r2SCAN run on FePtPd14 (#38) finished: total magnetic moment = 9.34 μB per formula unit
PBE run on KLuHf2O6 (#11) finished: net magnetisation = 0.00 μB per formula unit
r2SCAN run on Zr2AgSi (#2) finished: total magnetic moment = 0.00 μB/formula unit
r2SCAN run on RbKLiAlH6 (#166) finished: net magnetic moment = 0.00 μB/formula unit
r2SCAN+D4 run on HgICl (Pmmn) finished: total spin moment per formula unit = 0.00 μB
HSE06 run on Cd3SeS2I4 (#6) finished: total magnetic moment per formula unit = 0.00 μ_B
r2SCAN run on Li3PS4 (lithium tetrathiophosphate) (#186) finished: total spin moment = 0.00 μB/formula unit
PBEsol run on Tl2HgO2 (#164) finished: net magnetic moment = 0.00 μB/formula unit
HSE06 run on Fe2Sn (#164) (remark: another spin order may be lower) finished: magnetic moment per formula unit = 5.80 μB
r2SCAN+U run on MnFeVO5 (#15) finished: magnetic moment per formula unit = 0.00 μB
PBE run on LiTi2Al (#225) finished: total magnetic moment per formula unit = 0.00 μB
r2SCAN run on Ca5Al6O14 (C5A3) (#36) finished: net moment per formula unit = 0.00 μB
r2SCAN run on BaLa3Al2 (Pmc21) finished: net magnetic moment = 0.00 μB per formula unit
PBEsol run on ScCuCd (P-62m) finished: net moment per formula unit = 0.00 μB
r2SCAN run on Ga2AlB3 (#147) finished: net magnetisation = 0.00 μB per formula unit
PBEsol run on Na2RuCl6 (R-3) (remark: another spin order may be lower) finished: total magnetic moment per formula unit = 2.00 μB
r2SCAN+rVV10 run on Hf2B3Sb (#164) finished: total spin moment = 0.00 μB/formula unit
r2SCAN run on CaLaRu2Ga2 (#99) finished: total magnetic moment = 0.00 μB per formula unit
r2SCAN+rVV10 run on rock-salt barium polonide finished: total magnetic moment = 0.00 μB per formula unit
r2SCAN run on Mn2FeSn (#44) finished: magnetic moment per formula unit = 0.00 μB
r2SCAN+rVV10 run on Zr3Ru4Bi (#166) finished: magnetic moment per formula unit = 0.99 μB
r2SCAN+rVV10 run on Ge4TeS3 (#2) finished: net moment = 0.00 μB/formula unit
r2SCAN run on Hf12ZrN7 (#148) finished: net moment = 0.00 μB/formula unit
PBE run on Pb2Mn3O8 (#12) finished: magnetic moment = 0.00 μB per formula unit
r2SCANh run on ramsdellite titanium(IV) oxide finished: magnetic moment = 0.00 μB/formula unit
r2SCAN+rVV10 run on Ag3AuI4 (#221) finished: total magnetic moment per formula unit = 0.00 μ_B
r2SCAN+rVV10 run on CuF2·2H2O (C2/m) finished: total spin moment = 0.00 μB/formula unit
r2SCAN+U run on low-temperature 4H-strontium manganese trioxide finished: total spin moment = 0.00 μB/formula unit
r2SCAN run on Hf2BN (Cmcm) finished: total magnetic moment = 0.00 μB/formula unit
BEEF-vdW run on ReCl6 (P-31m) (remark: another spin order may be lower) finished: net magnetic moment = 1.00 μB/formula unit
r2SCAN+rVV10 run on PbO (P-1) finished: magnetic moment per formula unit = 0.00 μB
r2SCAN+rVV10 run on KNaBe2F6 (#2) finished: magnetic moment = 0.00 μB per formula unit